Computed values

Within r²SCAN, Ba3La4O9 in R3 is found to have a dh of 3.5 pC/N, an algebraically smallest principal piezoelectric strain constant under a polar-axis field of -2.2 pC/N, a largest shear piezoelectric strain constant of 11.0 pC/N and a largest squared coupling factor of the thickness-shear mode of 1.5 %.